First-principles data

CsHfSe2F in P21/m / r2SCAN+rVV10 / electron density-of-states effective mass: 4.3 m_e / electron effective density of states (Nc) at 300 K: 2.2e+20 cm⁻³ / E_CB2 − E_CB1: 0.35 eV / hole effective mass mp*: 0.46 m_e / density of states effective mass of holes: 1.9 m_e / effective density of states at the valence band edge at 300 K: 6.8e+19 cm⁻³
CaFeIrP₂ in I4̄m2, point defect P_Fe (q = 0), 25-atom cell, chemical potentials of the pure elements / PET-OMat-S (machine-learned potential) / E_f: 2.30 eV
Co₂AlSi in P4/mmm / DFT-r2SCAN / C11: 404 GPa / C12: 101 GPa / C13: 156 GPa / C33: 338 GPa / C44: 150 GPa / C66: 97.4 GPa
BaPd(IO3)4 in P1, holes / r2SCAN + SOC (remark: The holes are so heavy that they may hop rather than move in bands, which the calculation assumes) / S at carrier concentration 1e+18 cm⁻³ and T = 600 K: 800 uV/K / S at carrier concentration 1e+19 cm⁻³ and T = 600 K: 601 uV/K / S at carrier concentration 1e+20 cm⁻³ and T = 600 K: 403 uV/K / S at carrier concentration 1e+21 cm⁻³ and T = 600 K: 201 uV/K
I4/mmm OsAl2(001) on F-43m ZnS(110) / r2SCAN+rVV10 / work of separation W_sep: 1.22 J/m² / shortest nearest-neighbour distance across the interface: 2.29 Å / interface dipole: -1.46 eV
Mn2CrSbO6 in P21/c / r2SCAN+U / bulk modulus: 194 GPa
Pb₂CdSSe₂ in I4mm, (001) plane strained biaxially by +0.8% / PET-MAD-S 1.6 (machine-learned potential) / mean atomic volume: 26.9 Å^3/atom
GaPuF₆ in Fm3̄m / r2SCAN+U / unsigned on-site spin magnetic moment (Pu, w/ SOC): 4.24 μ_B / spin contribution to the total magnetic moment with SOC: 4.85 μB per formula unit